DFT results

Compound & Symmetry & System & Method & Remark & Result \\
\hline
Ag-Sn compound AgSn4 & No. 125 & - & DFT-HSE06 & doubtful & density of states N(E) averaged over approximately E_F ± 0.2 eV 0.359 states/eV per atom \\
MgY2 & I4/mmm & +2.25% biaxial strain in the (100) plane & r2SCAN+SOC & - & density of states N(E) averaged over approximately E_F ± 0.2 eV 1.358 states/eV per atom; ⟨v_F⟩ 2.197 10⁵ m/s; E_strain 6.072 meV atom⁻¹; average in-plane stress (σ_xx + σ_yy)/2 (tensile > 0) 1.376 GPa \\
Ti3Zn2Ga & P4/mmm & -0.75% biaxial strain in the (001) plane & AM05 & - & density of states N(E) averaged over approximately E_F ± 0.2 eV 0.947 states/eV per atom; E_strain 0.753 meV atom⁻¹; average in-plane stress (σ_xx + σ_yy)/2 (tensile > 0) -1.099 GPa \\
SrAuAg & P-6m2 & - & DFT-HSE06 & - & density of states N(E) averaged over approximately E_F ± 0.2 eV 0.290 states/eV per atom; ⟨v_F⟩ 8.697 10⁵ m/s \\
Cr-Ru compound CrRu3 & No. 221 & under uniaxial strain of +2.4% in the [001] direction, other dimensions fixed & LAK & - & density of states N(E) averaged over approximately E_F ± 0.2 eV 1.089 states/eV per atom; ⟨v_F⟩ 4.332 10⁵ m/s; E_strain 9.026 meV atom⁻¹; longitudinal stress in uniaxial tension (+) or compression (−) 8.876 GPa \\
Ba-Au-Ni compound BaAu3Ni2 & No. 191 & - & DFT-PBEsol & - & density of states N(E) averaged over approximately E_F ± 0.2 eV 0.600 states/eV per atom; arithmetic mean of the Voigt and Reuss shear moduli 46.50 GPa; E_Hill 123.2 GPa; single-crystal elastic constant C11 159.2 GPa; single-crystal elastic constant C12 84.91 GPa; single-crystal elastic constant C13 94.63 GPa \\
MgY2In & Fm-3m & on the lattice of MgSc2In & DFT-PBEsol & - & density of states N(E) averaged over approximately E_F ± 0.2 eV 0.645 states/eV per atom; ⟨v_F⟩ 2.615 10⁵ m/s \\
Si4C3Ge & No. 25 & - & DFT-HSE06 & - & density of states N(E) averaged over approximately E_F ± 0.2 eV 0.077 states/eV per atom \\
Mg-In compound MgIn8 & No. 139 & - & DFT-PBEsol & doubtful & density of states N(E) averaged over approximately E_F ± 0.2 eV 0.397 states/eV per atom \\
Ga2SbBi & No. 122 & at the lattice parameters of In2SbBi & DFT-PBEsol & - & density of states N(E) averaged over approximately E_F ± 0.2 eV 0.120 states/eV per atom \\
ZrCo2P2 (zirconium cobalt phosphide) & No. 164 & - & DFT-r2SCAN & - & density of states N(E) averaged over approximately E_F ± 0.2 eV 0.814 states/eV per atom \\
Nb2TaVC4 (niobium tantalum vanadium carbide) & No. 166 & - & DFT-HSE06 & - & density of states N(E) averaged over approximately E_F ± 0.2 eV 0.338 states/eV per atom \\